antiperovskite Ca3SbN
functional: HSE
calculated least direct gap: 1.09 eV

MnNp2Cl8 (space group C2/m)
functional: HSE
sizes of the largest moments within atomic spheres (Mn): 4.50 μB
sizes of the largest moments within atomic spheres (Np): 3.68 μB

GaP/AlP interface (substrate: In0.1875Al0.8125P(110))
functional: HSE06 + SOC
electron barrier from the first layer into the second: -0.542 eV
hole barrier from the first layer into the second: 0.608 eV
calculated first layer's gap: 2.10 eV
calculated second layer's gap: 2.17 eV
experimental value: the interface of AlP with GaP (zincblende): valence band offset = 0.55 eV (GaP's edge is the higher)

Ba2CuZn3 (space group Fmmm)
functional: r²SCAN
nearest neighbours (Cu–Zn): 2.56 Å
nearest neighbours (Ba–Zn): 3.45 Å

CrFe2Cu (space group I4/mmm)
functional: MACE-MPA-0 (machine-learned potential)
volume: 12 Å³/atom

La2BiN (space group P4/nmm)
functional: r2SCAN+rVV10
remark: has imaginary modes
most imaginary phonon frequency: -37 cm-1

ThRhGa (space group P-62m)
functional: r²SCAN
rms displacement at 298 K (Th, c): 0.078 Å
rms displacement at 298 K (Th, perpendicular to c): 0.077 Å
rms displacement at 298 K (Rh, c): 0.085 Å
rms displacement at 298 K (Rh, perpendicular to c): 0.093 Å
rms displacement at 298 K (Ga, c): 0.079 Å
rms displacement at 298 K (Ga, perpendicular to c): 0.089 Å

Rb3Tb2DyO6 (space group C2/m)
functional: r2SCAN shifted to the HSE06 gap
refractive index at 589 nm (perpendicular to the ab plane): 1.82
refractive index at 589 nm (along a): 1.89
refractive index at 589 nm (along b): 1.89

C11H6ClO3P (space group P-1)
functional: r2SCAN + SOC
valence spin splitting: 0.00 meV
valence spin splitting coefficient α: 0.00 eV Å
conduction spin splitting: 0.00 meV
conduction spin splitting coefficient α: 0.00 eV Å

Ca5Sn2As6 (space group Pbam), tin monovacancy, at the allowed chemical potentials that minimize its formation energy
functional: r2SCAN+rVV10 with HSE06 band edges
formation energy with Fermi level at valence band top (charge +2): 0.76 eV
formation energy with Fermi level at valence band top (charge +1): 1.24 eV
formation energy with Fermi level at valence band top (charge 0): 1.45 eV
formation energy with Fermi level at valence band top (charge -1): 2.42 eV
formation energy with Fermi level at valence band top (charge -2): 2.65 eV
formation energy with Fermi level at valence band top (charge -3): 3.48 eV

La2Ir2Zn3 (space group C2/m)
functional: r²SCAN
remark: metallic, and in good metals electrons carry most of the heat
bulk over shear modulus: 2.76
longitudinal sound speed: 3.80 km/s
transverse sound speed: 1.88 km/s
mean sound speed: 2.11 km/s
Debye temperature: 230 K
minimum lattice thermal conductivity: 0.57 W/(m K)

Sc4RhCu2Zn (space group R-3m)
functional: r²SCAN
elastic constant (C11): 168 GPa
elastic constant (C12): 74.7 GPa
elastic constant (C13): 63.5 GPa
elastic constant (C33): 183 GPa
elastic constant (C44): 39.5 GPa
elastic constant (C14): -8.1 GPa